Calculated properties

| compound | space group | system | theory | remark | result |
|---|---|---|---|---|---|
| Lu2MgWO6 | P1, no. 1 | - | r2SCAN+U shifted to the HSE06 gap | - | theoretical excess of the optical onset over the energy gap 0.07 eV; threshold energy for direct absorption of 10 per micrometer 4.29 eV; absorption coefficient at 589 nm from direct transitions 0.31 per μm; ideal solar cell efficiency for a 0.5 μm thick absorber with direct absorption only 9.9 % |
| Y2FeSbO7 | Imma, no. 74 | (010) facet | r2SCAN+U | - | specific surface energy 1.19 J/m² |
| AgCd2GaS4 | I-42m, no. 121 | antisite Cd on the Ag sublattice, in the growth that favours it most | r2SCAN with HSE06 band edges | - | defect formation energy E^f for a mid-gap Fermi level -0.12 eV |
| Ca2Ni4PtGe3 | P-4m2 | - | DFT-r2SCAN | - | bulk modulus K 117 GPa |
| Ti4CSe5 | C2/m | - | DFT-r2SCAN | - | volume per atom 18.4 Å³/atom |
| ThRhSn | P-62m | - | DFT-r2SCAN | - | D(E_F) with spin-orbit interaction 0.23 per eV per atom |
| Ca2ZnO2I2 | C2/m, no. 12 | - | DFT-r2SCAN | - | volume per atom 23.3 Å³/atom |
| BaSr12Ag6 | Im-3 | - | DFT-r2SCAN | - | Ba local moment -0.35 μ_B |
| La2O3(0001)/Pb(001) interface | - | - | r2SCAN+rVV10 | this method failed a lab check: a work of adhesion's change between two substrates | work of interfacial separation per unit area 0.42 J/m²; work of adhesion W_ad (at most 2γ_metal) 0.42 J/m²; Young's contact angle 96 ° |
| BaZnS2 | Pnma | - | r2SCAN+rVV10 | - | Ba RMS displacement per axis at 298 K 0.111 Å; Zn RMS displacement per axis at 298 K 0.103 Å; S RMS displacement per axis at 298 K 0.114 Å |
| NaDySe2 | R-3m, no. 166 | interstitial H, in the growth that favours it most | r2SCAN+rVV10 with HSE06 band edges | - | defect formation energy E^f for a mid-gap Fermi level 2.02 eV |
| CuAu-ordered GaAlN2 | P-4m2 | interstitial Al, in the growth that favours it most | r2SCAN with HSE06 band edges | further charges may be stable | energy of formation for net charge +3 with the electron chemical potential at the VBM -0.67 eV |
| RbTi2Cl8 | P-1, no. 2 | - | r2SCAN+U+rVV10 | - | worst-axis ρ_0λ 408 ×10⁻¹⁶ Ω m²; charge-current spin polarization P_j 100 % |
| C5H6N2O2S | P-1 | - | r2SCAN+rVV10 | - | ΔH_f -0.25 eV/atom |
| Ca2Au5Al2 | P4/mmm, no. 123 | - | DFT-r2SCAN | - | lightness in the CIE L*a*b* color space 85; CIELAB a* (+ red, − green) 2; b* value 1; chroma in the CIE L*a*b* colour space 2 |
| Cs3W2Cl9 | P63/mmc | - | r2SCAN+U+rVV10 shifted to the HSE06 gap | - | zero-frequency electronic refractive index 1.92; high-frequency dielectric constant 3.69; refractive index at 589 nm 1.99; birefringence in the long-wavelength limit 0.062; birefringence (λ = 589 nm) 0.096; Abbe coefficient 17 |
| Ca2Sc3S6 | C2/m, no. 12 | - | DFT-r2SCAN | - | lightness in the CIE L*a*b* color space 48; CIELAB a* (+ red, − green) -1; b* value -9; chroma in the CIE L*a*b* colour space 9 |
| KMgAlH6 | P312 | - | DFT-r2SCAN | - | main component V_zz of the EFG tensor at H -0.52 ×10²¹ V/m²; H quadrupolar asymmetry parameter η_Q 0.96; H NQCC (absolute value) 0.036 MHz; H NQR frequency ν_NQR (highest line) 0.036 MHz |
| TiRhPtCu | F-43m, no. 216 | - | DFT-r2SCAN | - | lightness in the CIE L*a*b* color space 79; CIELAB a* (+ red, − green) -5; b* value -3; chroma in the CIE L*a*b* colour space 6 |
| C12H16I3KMnO15 | P1, no. 1 | - | r2SCAN+U+rVV10 | - | conduction-band effective mass 14.00 mₑ |
| Sr2CaSnSe4 | P2/m, no. 10 | at 600 K | r2SCAN+rVV10 | - | κ_L along a in a single 100 nm grain 1.0 W/(m K); intragranular κ_lat along the b axis (grain size 100 nm) 1.2 W/(m K); κ_L along c in a single 100 nm grain 1.0 W/(m K) |
| NH4CsF2 | Pnma, no. 62 | - | DFT-r2SCAN | - | energy offset between the first and second valence bands 0.00 eV |
| Nb21S8(110) (I4/m) on SrH2(001) (Pnma) | - | - | r2SCAN+rVV10 | - | shortest interatomic distance across the interface 1.94 Å; interface dipole potential 1.77 eV |
| CuZnMo2O8 | P1, no. 1 | - | DFT-HSE06 | - | theoretical VBM–CBM gap 3.65 eV |